{"compound": "Suzuki phase Na6MnCl8", "method": "r2SCAN+U", "ratio of bulk modulus to shear modulus": 1.61, "vl [km/s]": 4.37, "S-wave velocity VS [km/s]": 2.54, "Debye sound velocity vD [km/s]": 2.82, "Debye temperature TD [K]": 295, "κph,min [W/mK]": 0.65}
{"compound": "orthorhombic CsNaTiO3", "space_group": "Cmcm", "system": "N_O, Wyckoff 8e, fractional coordinates (0.29, 0, 0), defect formation energy minimized over allowed chemical potentials", "method": "r2SCAN with HSE06 band edges", "charge-state +3 formation energy (EF at the VB maximum) [eV]": -0.48, "charge-state +2 formation energy (EF at the VB maximum) [eV]": -0.83, "charge-state +1 formation energy (EF at the VB maximum) [eV]": 0.39, "charge-state 0 formation energy (EF at the VB maximum) [eV]": 2.11, "charge-state -1 formation energy (EF at the VB maximum) [eV]": 4.33}
{"compound": "hexagonal YMoGe3", "space_group": "P63/mmc", "method": "r²SCAN", "N(EF) [per eV per atom]": 0.29}
{"compound": "tetragonal Li2CmMo4PoO16", "space_group": "P-4", "method": "r²SCAN", "E_above_hull [meV/atom]": 41, "atomisation energy per atom [eV/atom]": 5.41, "theoretical density [g/cc]": 6.14, "M_tot [μB per formula unit]": 0.00, "SOC-corrected formation energy [eV/atom]": -2.171}